Simulation summary

Within r2SCAN+U+rVV10, CrO6SrTe (P-421m) is found to have a cell volume V of 262.3 Å³ and a number of atoms in the cell of 18. AlCu2GaTe4 (I-4) was studied in MACE-MPA-0+D3(BJ) (machine-learned potential), where its cell volume V equals 434.0 Å³ and its number of formula units Z equals 2. Within DFT-PBEsol, Co4Ge2Mn3 (P-3m1) is found to have a cell volume V (9 atoms) of 102.0 Å³. Within DFT-r2SCAN, CaHg2 (P6/mmm) is found to have a cell volume V (3 atoms) of 75.91 Å³ and a volume per atom of 25.30 Å³.